{"formula": "Sc2Au2Bi", "sg": "P4/mbm", "xc": "r2SCAN", "compression modulus [GPa]": 94}
{"formula": "orthorhombic RuY4Te3", "sg": "No. 65", "xc": "r2SCAN+rVV10", "average atomic basin volume of yttrium from Bader analysis [Å3]": 16.9, "average atomic basin volume of ruthenium from Bader analysis [Å3]": 35.2, "average atomic basin volume of tellurium from Bader analysis [Å3]": 41.0}
{"formula": "monoclinic Zn2Cd2Te3Se", "sg": "No. 5", "case": "electrons", "xc": "HSE06 + SOC", "Seebeck coefficient α for a doping density of 1e+18/cm³ at 900 K [uV/K]": -365, "Seebeck coefficient α for a doping density of 1e+19/cm³ at 900 K [uV/K]": -182, "Seebeck coefficient α for a doping density of 1e+20/cm³ at 900 K [uV/K]": -67}
{"formula": "TlNiO3", "sg": "Pnma", "xc": "r2SCAN", "spontaneous magnetization [T]": 0.22, "electron spin polarisation at ε_F [%]": 100}